DFT results

## cubic TiSrO3, tantalum replacing strontium
r2SCAN with HSE06 band edges results
remark: further charges may be stable; The perfect crystal gains by a distortion that a defect or a carrier set off in another calculation, so it is probably unstable at 0 K, and these numbers are for the undistorted form
mean phonon energy (hole capture at charge +2): 63 meV
emission width at 300 K (hole capture at charge +2): 0.60 eV